Simulation summary

We ran r2SCAN on Ra2LaSbO6(100) [#225] and found that its surface ionisation energy I at the semilocal level is 4.73 eV and its surface semilocal EA is 0.11 eV.
When CdSiP2(110) [#122] (atoms: as cut) is calculated with r²SCAN+rVV10, the surface ionisation energy I at the semilocal level is 5.48 eV and the surface semilocal EA is 3.95 eV.